Simulation summary

PBEsol run on Be2Ni4H in P4/mmm, tetragonal finished: magnetic moment = 0.00 μB/formula unit
r2SCAN run on 1T-VS2 in P-3m1, trigonal (remark: the magnetic order is undecided) finished: total spin moment = 1.00 μB/formula unit
r2SCAN run on LiMgIn in Pnma finished: magnetic moment per formula unit = 0.00 μB
r2SCAN run on CaPd2P2 in I4/mmm finished: total magnetic moment = 0.00 μB/formula unit
r2SCAN run on Co5Ir2 in R-3m, rhombohedral (remark: another spin order may be lower) finished: net magnetic moment = 10.65 μB per formula unit
r2SCAN run on Y4LaRaO8 in Pmn2_1, orthorhombic finished: magnetic moment per formula unit = 0.00 μB
r2SCAN run on BaPS3 in P2_1/c, monoclinic finished: net magnetic moment = 0.00 μB/formula unit
r2SCAN run on PtGeSe in Pca2_1, orthorhombic finished: magnetic moment = 0.00 μB/formula unit
r²SCAN+D4 run on BiF5 in I4/m, tetragonal finished: magnetic moment = 0.00 μB/formula unit
optB86b-vdW run on NiCo in C2/m, monoclinic finished: net moment = 2.31 μB per formula unit
r²SCAN+rVV10 run on LiGeSbTe3 in Cc, monoclinic finished: magnetic moment = 0.00 μB per formula unit
r²SCAN+U run on CoBa2SbO6 in P4/mbm, tetragonal finished: total magnetic moment = 0.00 μB per formula unit
r2SCAN run on MoCoN2 in P6_3/mmc, hexagonal finished: total magnetic moment = 0.00 μB/formula unit
r2SCAN run on hexagonal BaZrSe3 in P63/mmc finished: total magnetic moment = 0.00 μB/formula unit
r²SCAN+rVV10 run on Tl3BaBr5 in P212121 finished: net moment per formula unit = 0.00 μB
PBEsol run on SnNiO2 in P6_3/mmc, hexagonal (remark: not the ground state) finished: total magnetic moment = 1.13 μB per formula unit